DFT results

Formula  Space group  Case  Method  Remark  Calculated Eg [eV]
ScHBrI  R3m  -  vdW-DF2  -  2.13
NpSr2Cs3O6  C2/m  -  r²SCAN  -  1.05
AuAgCa2Sb2  Pm  -  HSE  -  0.10
ReScBaO6  P312  -  HSE  -  3.61
ScCe2K3Se6  C2/m  -  HSE  -  2.78
CaCs2F4  I4/mmm  -  r²SCAN  -  7.04
Sc5CuSe8  F-43m  -  HSE  -  1.86
In3AlP3Sb  Pm  -  HSE  -  0.88
Mg2MnP2O8  P21/c  -  HSE  -  5.17
C4H17MnN3O10S  P-1  -  HSE  -  3.41
FeLuSr2O6  Fm-3m  (001) in-plane biaxial strain of +2%  mBJ  not the ground state  1.32
Ga2AuRh2MnTi2  P-4m2  -  AM05  -  0.00